Ge2Ir3La [P6/mmm, No. 191], (10-11) facet by r2SCAN meta-GGA => surface energy 1.4 J/m²
InMgRu [Amm2, No. 38] by vdW-DF3-opt1 => density of states within about 0.2 eV of the Fermi level 0.415 states/eV per atom
BiCu3FeO12Sr3Y2 [Amm2, No. 38] by r²SCAN+U => field gradient Vzz (Bi) -65.4 ×10²¹ V/m², field gradient's asymmetry (Bi) 0.01, quadrupole coupling size (Bi) 667 MHz, highest NQR line (Bi) 111 MHz, field gradient Vzz (Fe) 3.15 ×10²¹ V/m², field gradient's asymmetry (Fe) 0.02
Cr2MoCo5 [Cmmm] by GGA-PBEsol => bulk modulus 285 GPa
Pb6SSe5 [C2/m], +1% biaxial strain in the (100) plane by HSE06 hybrid DFT => lowest optical phonon at the zone centre (negative if imaginary) -27.24 cm⁻¹
Tb3Au3Ga8 [Immm] by r2SCAN meta-GGA => elastic constant (C44) 54.2 GPa, elastic constant (C55) 41.3 GPa, elastic constant (C66) 50.5 GPa
ScTi2Fe9 [R-3m] by r2SCAN meta-GGA => mean Bader charge (Sc) 1.59 e, mean Bader charge (Ti) 1.28 e, mean Bader charge (Fe) -0.46 e
Au4Pd3Ta [C2/m, No. 12] by r2SCAN meta-GGA => interband ε2 (3 eV) 16, interband ε2 (5 eV) 6.8
Ta3Tl [P4/mmm, No. 123], P = 3 GPa by vdW-DF3-opt1 => lowest optical phonon at the zone centre (negative if imaginary) 109.2 cm⁻¹
Mg2PRb2Sb [P4mm, No. 99] by r2SCAN meta-GGA => volume 30 Å³ per atom
C6H3N2SBr [P-1, No. 2], H vacancy defect (VH), Wyckoff position 2i (0.16, 0.39, 0.13) by r²SCAN+rVV10 with HSE06 band edges (remark: further charges may be stable) => zero phonon line (hole capture at charge -1) 3.01 eV, relaxation energy (hole capture at charge -1) 0.94 eV, mean phonon energy (hole capture at charge -1) 44 meV, classical barrier to nonradiative capture (hole capture at charge -1) 1.15 eV, emission peak if radiative (hole capture at charge -1) 2.08 eV, emission width at 300 K (hole capture at charge -1) 0.58 eV
CoSi2 [I4/mcm], at 1.5 GPa by r2SCAN meta-GGA => lowest optical phonon at the zone centre (negative if imaginary) 180.8 cm⁻¹
Y6PtZn5 [Cmmm] by r2SCAN meta-GGA => mean Bader basin volume (Y) 16.9 Å³, mean Bader basin volume (Pt) 33.3 Å³, mean Bader basin volume (Zn) 26.5 Å³
BaCuSn2 [Cmcm, No. 63] by r2SCAN meta-GGA => resistivity rise at 300 K 0.34 % per K, resistivity at 77 K 6.8 μΩ cm, resistivity of 8nm wire along best of three axes at 300 K 42 μΩ cm, current weighted mean free path at 300 K 6.9 nm, Drude lifetime at 300 K 8.7 fs, electronic thermal conductivity by Wiedemann Franz at 300 K 23 W/(m K)
Zn3Zr [Pmmn, No. 59] by r2SCAN meta-GGA => states at the Fermi level 0.53 per eV per atom
LaN2OTa [Fmmm, No. 69] by vdW-DF-cx => computed band gap 0.6 eV [experiment: LaN2OTa (phase not stated): optical gap 2.0 eV (powder, diffuse reflectance onset)]
AlB6O18Sr6Y [R-3, No. 148] by r2SCAN meta-GGA => highest mode slope 6.5 cm-1/GPa, highest mode Gruneisen parameter 0.44, least Gruneisen parameter of modes from 50 cm-1 -0.07, bulk modulus 91 GPa
NF3·HF [P-1, No. 2] by BSE on r²SCAN => linear dichroism of the N K edge 22.45 Mb, depth of the N K edge's first peak under the conduction band by the Bethe-Salpeter equation 8.9 eV
gamma′-Co3Ta, Au atom occupying a Ta lattice site (AuTa), substituted fraction x = 1/8 by r2SCAN meta-GGA => substitution energy 1.7 eV
Cu3VTe3S [R3m] by r2SCAN meta-GGA (remark: signs depend on the cell's orientation) => ions' part of the Pockels coefficient (r33) -0.45 pm/V, ions' part of the Pockels coefficient (r22) 0.44 pm/V, ions' part of the Pockels coefficient (r13) 0.61 pm/V, ions' part of the Pockels coefficient (r51) 0.02 pm/V
CrCuGaO4 [P4122, No. 91] by r²SCAN+U => formation energy -1.8 eV per atom
CoRhAsO6 [P-31c] by r²SCAN+U (remark: without LO-TO splitting) => highest zone-center phonon frequency 676 cm⁻¹
Zr2CoGa8 [P4/mmm] by r2SCAN meta-GGA => density 7.41 g/cm³, energy above competing phases 9 meV/atom, cohesive energy 3.97 eV/atom, states at Fermi level 0.36 per eV per atom
AuLa2P3Pt4 [P-4m2, No. 115] by r2SCAN meta-GGA => states at the Fermi level per eV per atom of its element (La 5d) 0.50, states at the Fermi level per eV per atom of its element (La 4f) 0.11, states at the Fermi level per eV per atom of its element (Pt 5d) 0.40, states at the Fermi level per eV per atom of its element (Au 5d) 0.095, states at the Fermi level per eV per atom of its element (P 3p) 0.45